Computed values

orthorhombic Zr6Fe2Pt (space group Immm, #71)
functional: r2SCAN meta-GGA
DOS at EF with SOC: 0.82 per eV per atom
cohesive energy per atom with spin-orbit coupling (SOC): 5.55 eV atom⁻¹

Ta4NbMn5 (space group P4/mmm)
functional: r2SCAN meta-GGA
DOS at EF with SOC: 0.22 per eV per atom
cohesive energy per atom with spin-orbit coupling (SOC): 5.37 eV atom⁻¹

cubic HfNbMnFe (space group F-43m, #216)
functional: r2SCAN meta-GGA
DOS at EF with SOC: 0.34 per eV per atom
cohesive energy per atom with spin-orbit coupling (SOC): 5.07 eV atom⁻¹

trigonal Nb3Fe8Ir (space group P3m1, #156)
functional: r2SCAN meta-GGA
DOS at EF with SOC: 1.04 per eV per atom
cohesive energy per atom with spin-orbit coupling (SOC): 5.26 eV atom⁻¹

monoclinic Rb2Au2Pb (space group C2/c, #15)
functional: r2SCAN meta-GGA
DOS at EF with SOC: 0.25 per eV per atom

monoclinic Ag2Au3Ga2 (space group C2/m, #12)
functional: r2SCAN meta-GGA
DOS at EF with SOC: 0.27 per eV per atom

trigonal Mg3Pd2Pt (space group P-3m1, #164)
functional: r2SCAN meta-GGA
DOS at EF with SOC: 0.33 per eV per atom

orthorhombic BiPtCr2O8 (space group Cmmm, #65)
functional: r2SCAN+U
DOS at EF with SOC: 0.13 per eV per atom